First-principles data

Compound  Symmetry  Functional  Largest local moment [μB]  Magnetization [T]
CoCuF6  I4/m  r2SCAN+U  3.03  0.23